{"formula": "HfZrO4", "sg": "Pc", "case": "V_Hf-Si_Hf, ordered alloy structure", "xc": "PBE0", "remark": "the host may rearrange around Si_Hf–v_Hf(-1); Si_Hf–v_Hf(-4) may not be converged", "E(-/4-) - E_VBM [eV]": 2.21}
{"formula": "Sn2O(SO4)", "sg": "P-421c", "case": "interstitial Cu", "xc": "r²SCAN with HSE06 band edges", "remark": "further charges may be stable", "E(2+/+) - E_VBM [eV]": 1.05, "E_CBM - E(2+/+) [eV]": 3.54, "E(+/-) - E_VBM [eV]": 2.99, "E_CBM - E(+/-) [eV]": 1.60}
{"formula": "NaBS2O8", "sg": "P2/c", "case": "Na vacancy", "xc": "HSE", "remark": "further charges may be stable", "E(0/-) - E_VBM [eV]": 0.83, "E_CBM - E(0/-) [eV]": 7.42}
{"formula": "W3Se4S2", "sg": "P-6m2", "case": "S vacancy", "xc": "HSE", "remark": "further charges may be stable; The perfect crystal gains by a distortion that a defect or a carrier set off in another calculation, so it is probably unstable at 0 K, and these numbers are for the undistorted form", "E(0/-) - E_VBM [eV]": 0.94, "E_CBM - E(0/-) [eV]": 0.13}
{"formula": "CaMgSi2O6", "sg": "C2/c", "case": "V_O center, 8f lattice site located at 0.13, 0.1, 0.69", "xc": "HSE", "remark": "further charges may be stable", "E(2+/0) - E_VBM [eV]": 3.69, "E_CBM - E(2+/0) [eV]": 2.81}
{"formula": "CuInHfS4", "sg": "Imma", "case": "Mg on Cu's site", "xc": "r²SCAN with HSE06 band edges", "remark": "further charges may be stable", "E(+/0) - E_VBM [eV]": 1.29, "E_CBM - E(+/0) [eV]": 0.01}
{"formula": "c-In2O3", "case": "F_i center", "xc": "r²SCAN with HSE06 band edges", "remark": "further charges may be stable", "E(0/-) - E_VBM [eV]": 1.12, "E_CBM - E(0/-) [eV]": 1.48}
{"formula": "Cu2AlBSe4", "sg": "I-4", "case": "Si_B center", "xc": "DD-RSH-CAM", "E(+/-) - E_VBM [eV]": 2.19, "E_CBM - E(+/-) [eV]": 0.90}
{"formula": "alpha-Al2O3", "case": "Hf_Al center", "xc": "PBE0", "E(+/0) - E_VBM [eV]": 7.17, "E(0/-) - E_VBM [eV]": 7.82}
{"formula": "Hf16.67O66.67Si16.67 glass", "case": "Mn_Si center, site average", "xc": "HSE", "remark": "this method failed its lab check; a learned potential made the glass", "E(+/0) - E_VBM [eV]": 1.10, "E_CBM - E(+/0) [eV]": 4.84, "E(0/-) - E_VBM [eV]": 2.07, "E_CBM - E(0/-) [eV]": 3.87, "E(-/2-) - E_VBM [eV]": 3.47, "E_CBM - E(-/2-) [eV]": 2.47}
{"formula": "Sr5CaAl2O8F2", "sg": "Fmm2", "case": "V_O center, Wyckoff position 8c at (0, 0.15, 0.48)", "xc": "r²SCAN with HSE06 band edges", "remark": "further charges may be stable", "E(2+/+) - E_VBM [eV]": 3.32, "E_CBM - E(2+/+) [eV]": 2.68, "E(+/0) - E_VBM [eV]": 3.41, "E_CBM - E(+/0) [eV]": 2.58}
{"formula": "orthorhombic perovskite CaZrS3", "case": "Ca_i center", "xc": "r²SCAN with HSE06 band edges", "remark": "further charges may be stable", "E(2+/+) - E_VBM [eV]": 2.01, "E_CBM - E(2+/+) [eV]": 0.01, "E(+/0) - E_VBM [eV]": 2.02, "E_CBM - E(+/0) [eV]": 0.00}
{"formula": "beta-Si3N4", "sg": "P63/m", "case": "Pt_Si center", "xc": "DD-RSH-CAM", "E(2+/+) - E_VBM [eV]": 0.27, "E_CBM - E(2+/+) [eV]": 6.65, "E(+/0) - E_VBM [eV]": 1.38, "E_CBM - E(+/0) [eV]": 5.54, "E(0/-) - E_VBM [eV]": 2.50, "E_CBM - E(0/-) [eV]": 4.41}
{"formula": "BaSr2As2", "sg": "P-3m1", "case": "O_As center", "xc": "HSE", "E(+/0) - E_VBM [eV]": 1.58, "E_CBM - E(+/0) [eV]": 0.45}
{"formula": "Sc2Se3", "sg": "C2/m", "case": "N_Se center, 4i Wyckoff site with reduced coordinates (0.26, 0, 0.75)", "xc": "HSE", "E(0/-) - E_VBM [eV]": 0.01, "E_CBM - E(0/-) [eV]": 1.39}